First-principles data

| Compound | Method | Lowest optical phonon at the zone centre (negative if imaginary) [cm⁻¹] | Mean linear thermal expansion coefficient at 300 K [10⁻⁶/K] | Mean Grüneisen parameter at 300 K | Heat capacity at constant pressure at 300 K [J/(mol K)] | Entropy at 298.15 K [J/(mol K)] |
|---|---|---|---|---|---|---|
| A15 IrV₃ | DFT (PBEsol) | 136.4 | 6.221 | 1.674 | 93.56 | 107.56 |
| O3-NaO₂Rh | PET-OMAD-S (machine-learned potential) | 172.6 | 15.35 | 1.790 | 80.28 | 72.28 |